Calculated properties

Crystal	Symmetry	System	Theory	E_form [eV/atom]
rhombohedral yttrium sulfide fluoride (YSF)	R-3m	-	r2SCAN	-3.32
triclinic barium yttrium copper oxide (Ba10Y5Cu15O32)	P-1	-	r2SCAN+U	-2.15
rhombohedral ordered Cd0.4Zn0.6Se0.4Te0.6	R3m	-	LDA	-0.45
trigonal Al3BAs3Sb	P3m1	-	OFR2	-0.12
orthorhombic cesium gadolinium copper sulfide (CsGdCuS3)	Cmcm	-	r2SCAN+rVV10	-1.49
triclinic ordered Rb0.5Li0.5SbCl4	P-1	-	r2SCAN+rVV10	-1.43
W6PtRh	P4/mmm	-	r2SCAN	0.10
Hf3Ge3N8	R-3m	-	PBEsol	-0.76
cubic ytterbium hexaboride (YbB6)	Pm-3m	-	r2SCAN	-0.49
Ni0.75Ru0.25Si	P213	statistically disordered mixed crystal	r2SCAN	-0.48
orthorhombic yttrium aluminum nitride (YAl3N4)	Pmm2	-	SevenNet-0 (machine-learned potential)	-1.32
cubic intermetallic Mg2ScAg	F-43m	-	AM05+SOC	-0.15